1. Mg8Pd2Sn in C2/m: r²SCAN 4d-projected local density of states at the Fermi level per eV per palladium atom 0.066, 5s-projected local density of states at the Fermi level per eV per tin atom 0.043, 5p-projected local density of states at the Fermi level per eV per tin atom 0.36
2. AlFe6Ge in P4/mmm, tetragonal: r²SCAN 3d-projected local density of states at the Fermi level per eV per iron atom 0.57, 3p-projected local density of states at the Fermi level per eV per aluminum atom 0.25, 4s-projected local density of states at the Fermi level per eV per germanium atom 0.050, 4p-projected local density of states at the Fermi level per eV per germanium atom 0.25
3. Ag4Sr3Ge4 in Immm, orthorhombic: r²SCAN 4d-projected local density of states at the Fermi level per eV per strontium atom 0.34, 4d-projected local density of states at the Fermi level per eV per silver atom 0.091, 4s-projected local density of states at the Fermi level per eV per germanium atom 0.027, 4p-projected local density of states at the Fermi level per eV per germanium atom 0.61
4. Ti5Si3B in P6_3/mcm, hexagonal: r²SCAN 3d-projected local density of states at the Fermi level per eV per titanium atom 1.05, 3p-projected local density of states at the Fermi level per eV per silicon atom 0.14, 2p-projected local density of states at the Fermi level per eV per boron atom 0.24
5. La6Sb3P2Te in C2/m, monoclinic: r2SCAN+rVV10 5d-projected local density of states at the Fermi level per eV per lanthanum atom 0.33, 4f-projected local density of states at the Fermi level per eV per lanthanum atom 0.040, 5s-projected local density of states at the Fermi level per eV per antimony atom 0.001, 5p-projected local density of states at the Fermi level per eV per antimony atom 0.068, 3p-projected local density of states at the Fermi level per eV per phosphorus atom 0.046, 5s-projected local density of states at the Fermi level per eV per tellurium atom 0.001
6. La6Co2Ag in Immm: r²SCAN 5d-projected local density of states at the Fermi level per eV per lanthanum atom 0.79, 4f-projected local density of states at the Fermi level per eV per lanthanum atom 0.074, 3d-projected local density of states at the Fermi level per eV per cobalt atom 0.39, 4d-projected local density of states at the Fermi level per eV per silver atom 0.041
7. CaYNi2As2 in P-3m1: r²SCAN 3d-projected local density of states at the Fermi level per eV per calcium atom 0.094, 4d-projected local density of states at the Fermi level per eV per yttrium atom 0.20, 3d-projected local density of states at the Fermi level per eV per nickel atom 0.41, 4s-projected local density of states at the Fermi level per eV per arsenic atom 0.009, 4p-projected local density of states at the Fermi level per eV per arsenic atom 0.21
8. Nb6TaSb in Pm-3, cubic: r²SCAN 5d-projected local density of states at the Fermi level per eV per tantalum atom 0.41, 4d-projected local density of states at the Fermi level per eV per niobium atom 0.45, 5s-projected local density of states at the Fermi level per eV per antimony atom 0.007, 5p-projected local density of states at the Fermi level per eV per antimony atom 0.022
9. LiY6In5 in Cmmm: r²SCAN 4d-projected local density of states at the Fermi level per eV per yttrium atom 0.79, 5s-projected local density of states at the Fermi level per eV per indium atom 0.012, 5p-projected local density of states at the Fermi level per eV per indium atom 0.16
10. Ca2As in Fm-3m: r2SCAN+rVV10 3d-projected local density of states at the Fermi level per eV per calcium atom 0.45, 4s-projected local density of states at the Fermi level per eV per arsenic atom 0.023, 4p-projected local density of states at the Fermi level per eV per arsenic atom 0.056
11. Ni5Mg4Sb4 in R3m, rhombohedral: r²SCAN 3d-projected local density of states at the Fermi level per eV per nickel atom 0.59, 5s-projected local density of states at the Fermi level per eV per antimony atom 0.033, 5p-projected local density of states at the Fermi level per eV per antimony atom 0.50
12. InCoFeNb in F-43m, cubic: r²SCAN 4d-projected local density of states at the Fermi level per eV per niobium atom 0.38, 3d-projected local density of states at the Fermi level per eV per iron atom 0.50, 3d-projected local density of states at the Fermi level per eV per cobalt atom 0.51, 5s-projected local density of states at the Fermi level per eV per indium atom 0.010, 5p-projected local density of states at the Fermi level per eV per indium atom 0.15